{"formula": "double perovskite Tl2NiMnO6", "case": "double counting: following, bands: r2scan, kelvin: 600, wavelength: 633", "xc": "r2SCAN+DMFT at 600 K with no U on the anions", "reflectivity at 633 nm (DMFT) [%]": 31, "α(633 nm) from DMFT [per μm]": 14.6, "optical absorption edge of the insulator at α = 5 μm⁻¹ from dynamical mean-field theory [eV]": 1.4, "fraction of incident solar energy absorbed by the 200 nm insulating layer in DMFT [%]": 72}